Simulation summary

[DFT-HSE06] LiBO2 (I-42d), Mn on Li's site: E(+1/+2) - E_VBM = 1.37 eV, E_CBM - E(+1/+2) = 7.84 eV, E(0/+1) - E_VBM = 6.83 eV, E_CBM - E(0/+1) = 2.38 eV, E(−2/0) - E_VBM = 7.70 eV, E_CBM - E(−2/0) = 1.52 eV
[DFT-r2SCAN] dissakisite CaLaMgAl2Si3O13H: second-order elastic constant C46 = -0.8 GPa
[DFT-HSE06] orthorhombic WCsO2F3 (Imma, orthorhombic): calculated electronic band gap = 5.8 eV
[r²SCAN+rVV10] monoclinic Ca3Sr2Sb4 (P2_1/c, monoclinic): phonon contribution to the Helmholtz free energy (T = 50 K) = 21 meV per atom, phonon contribution to the Helmholtz free energy (T = 100 K) = 15 meV per atom, phonon contribution to the Helmholtz free energy (T = 200 K) = -12 meV per atom, phonon contribution to the Helmholtz free energy (T = 298 K) = -50 meV per atom, phonon contribution to the Helmholtz free energy (T = 600 K) = -210 meV per atom, phonon contribution to the Helmholtz free energy (T = 1000 K) = -483 meV per atom
[DFT-r2SCAN] tetragonal Co2Mn (I4/mmm, tetragonal): partial DOS of Mn 3d states at E_F per eV and Mn atom = 0.17, partial DOS of Co 3d states at E_F per eV and Co atom = 0.32
[r²SCAN+rVV10] orthorhombic SbAsTe3 (Pnma, orthorhombic): B/G = 2.76, longitudinal speed of sound = 2.56 km s⁻¹, shear sound velocity = 1.26 km s⁻¹, Debye velocity = 1.42 km s⁻¹, Debye temperature = 133 K, minimal lattice thermal conductivity (k_min) = 0.28 W/(m K)
[r²SCAN+rVV10] BaSrIr2Si2 (P4mm): elastic shear modulus = 31.3 GPa, E-modulus = 74.8 GPa, Poisson's ratio (μ) = 0.19, D_calc = 7.11 g cm⁻³, bulk modulus −V(∂P/∂V) = 25.4 GPa, universal elastic anisotropy (A_U) = 5.0
[DFT-PBEsol] tetragonal Co2Mn2Y (I4/mmm, tetragonal) (remark: not the ground state): magnetization M = 1.0 Bohr magnetons per atom